DFT results

Zn₆TiZr₅ (space group Cmmm, orthorhombic); SevenNet-0 (machine-learned potential) (remark: doubtful: it relaxed to a cell whose proportions differ from the given one's by over 8%); unit cell volume (24 atoms): 435.5 Å³